DFT results

When trigonal WVC [P31m] is calculated with PET-OMAD-S (machine-learned potential), the arithmetic mean of the Voigt and Reuss shear moduli is 138.7 GPa, the VRH-averaged elastic modulus E is 356.8 GPa, the elastic stiffness constant C11 is 440.5 GPa, the elastic stiffness constant C12 is 187.9 GPa, the elastic stiffness constant C13 is 206.2 GPa and the elastic stiffness constant C33 is 425.8 GPa.